## CaO2 in Cmcm
r2SCAN meta-GGA results
quadrupole coupling size (O): 18.6 MHz
highest NQR line (O): 5.59 MHz

## trigonal Cs3La(AsO4)2 in P-3m1, No. 164
r2SCAN meta-GGA results
quadrupole coupling size (As): 44.4 MHz
highest NQR line (As): 22.2 MHz

## RbLuSe2 in P63/mmc
r²SCAN+rVV10 results
quadrupole coupling size (Lu): 198 MHz
highest NQR line (Lu): 42.5 MHz
field gradient Vzz (Se): -0.73 ×10²¹ V/m²
field gradient's asymmetry (Se): 0.00

## orthorhombic CaAlF5 in Immm, No. 71
r2SCAN meta-GGA results
quadrupole coupling size (Al): 7.04 MHz
highest NQR line (Al): 1.95 MHz

## Y2ScRuGa3Ge2 in Amm2
r2SCAN meta-GGA results
quadrupole coupling size (Ge): 41.9 MHz
highest NQR line (Ge): 6.97 MHz

## monoclinic Ca(BF4)2 in C2/m, No. 12
r2SCAN meta-GGA results
quadrupole coupling size (B): 0.624 MHz
highest NQR line (B): 0.312 MHz

## C10H22Cl2N2O4 in P-1
r²SCAN+rVV10 results
quadrupole coupling size (Cl): 68.1 MHz
highest NQR line (Cl): 34.0 MHz

## monoclinic Sr2GeF8 in C2/m, No. 12
r2SCAN meta-GGA results
quadrupole coupling size (Ge): 29.0 MHz
highest NQR line (Ge): 4.81 MHz

## tetragonal La2NiPd4Ga3 in P-4m2, No. 115
r2SCAN meta-GGA results
quadrupole coupling size (Ni): 3.13 MHz
highest NQR line (Ni): 1.57 MHz

## SrNi4As2 in Cmmm
r2SCAN meta-GGA results
quadrupole coupling size (As): 47.5 MHz
highest NQR line (As): 23.8 MHz

## hexagonal Dy3CuGeS7 in P6_3, No. 173
r2SCAN meta-GGA results
quadrupole coupling size (Ge): 9.12 MHz
highest NQR line (Ge): 1.52 MHz

## rhombohedral CuAu4ZnAl2 in R-3m, No. 166
r2SCAN meta-GGA results
quadrupole coupling size (Zn): 0.183 MHz
highest NQR line (Zn): 0.055 MHz
field gradient Vzz (Al): 0.14 ×10²¹ V/m²
field gradient's asymmetry (Al): 0.00
quadrupole coupling size (Al): 0.490 MHz
highest NQR line (Al): 0.147 MHz

## orthorhombic Li2Rh3B2 in Pbam, No. 55
r2SCAN meta-GGA results
quadrupole coupling size (B): 0.143 MHz
highest NQR line (B): 0.082 MHz

## C30H28B2N2O4 in P-1
r²SCAN+rVV10 results
quadrupole coupling size (N): 1.52 MHz
highest NQR line (N): 1.43 MHz

## triclinic SrZnNi(PO4)2 in P-1, No. 2
r²SCAN+U results
quadrupole coupling size (Zn): 18.0 MHz
highest NQR line (Zn): 5.21 MHz
field gradient Vzz (Ni): 4.01 ×10²¹ V/m²
field gradient's asymmetry (Ni): 0.28
quadrupole coupling size (Ni): 15.7 MHz
highest NQR line (Ni): 7.97 MHz

## orthorhombic AlGeTe3 in Cmc2_1, No. 36
r²SCAN+rVV10 results
quadrupole coupling size (Ge): 5.35 MHz
highest NQR line (Ge): 0.855 MHz